First-principles data

SbP₃S₆ (Pmc2₁, orthorhombic) | rev-vdW-DF2 | volume per atom 21.2 Å^3/atom
LiPuCl₆ (P3̄1m, trigonal) | r²SCAN+rVV10 shifted to the HSE06 gap | calculated excess of the optical onset over the energy gap 0.21 eV | E_onset (direct absorption, α = 10/μm) 2.96 eV | direct optical absorption coefficient α at λ = 589 nm 0.00 per μm | theoretical maximum power conversion efficiency of a 0.5 μm thick solar cell from direct absorption 15.9 %
orthoferrite EuFeO₃ (Pnma, orthorhombic) | r²SCAN+U shifted to the HSE06 gap | calculated excess of the optical onset over the energy gap 0.12 eV | E_onset (direct absorption, α = 10/μm) 2.54 eV | direct optical absorption coefficient α at λ = 589 nm 0.00 per μm | theoretical maximum power conversion efficiency of a 0.5 μm thick solar cell from direct absorption 12.9 %
holmium tantalate (C2/c, monoclinic), Co(Ta) center | r²SCAN with HSE06 band edges | emission linewidth at room temperature for electron capture by the -1 charge state 0.62 eV
CaYAg₁₀ (Pmmm, orthorhombic) | r²SCAN | free-carrier plasma energy without interband screening 5.40 eV | lowest unscreened intraband plasma energy over electric-field directions 4.27 eV | energy of the lowest-lying plasmon 7.77 eV | −ε1/ε2 at 633 nm 2.0 | solar absorptance αs (opaque) 23 % | VLT (10 nm film) 49 %
Y₄Ni₁₃C₄ (Cmmm, orthorhombic) | r²SCAN | shear modulus of elasticity 70.2 GPa | modulus of elasticity 185 GPa | Poisson's ratio ν 0.32 | mass density 7.27 g cm⁻³ | bulk modulus under hydrostatic loading 170 GPa | elastic anisotropy index Aᵁ 0.20
ScTiSb (P4/nmm, tetragonal) | r²SCAN | Sc 3d partial density of states at the Fermi level per eV per Sc atom 0.99 | Ti 3d partial density of states at the Fermi level per eV per Ti atom 0.98 | Sb 5s partial density of states at the Fermi level per eV per Sb atom 0.005 | Sb 5p partial density of states at the Fermi level per eV per Sb atom 0.042
GeIrS₄ (C2/m, monoclinic) | r²SCAN+rVV10 | optical dielectric constant (real part, 633 nm) 8.2 | imaginary part of the dielectric function at 633 nm 1.5